Computed values

At the r²SCAN level, monoclinic Al₃In₄ScN₈ [Pm, monoclinic] shows a unit cell volume of 215.0 Å³ and a number of formula units Z of 1.
At the r²SCAN level, monoclinic BaO₆ [C2/c, monoclinic] shows a unit cell volume of 455.6 Å³ and a number of formula units Z of 4.